orthorhombic YC2 (No. 65) / MACE-MPA-0 (machine-learned potential) (remark: doubtful: the cells may differ in a second way, such as a distortion that only some of them made, so their differences needn't come from the stated change) / cell volume V (6 atoms): 64.99 Å³ / volume per atom: 10.83 Å³
ZrTiCoSi2 (I-4m2) / PET-OMat-S (machine-learned potential) / unit cell volume: 152.9 Å³ / number of atoms in the cell: 10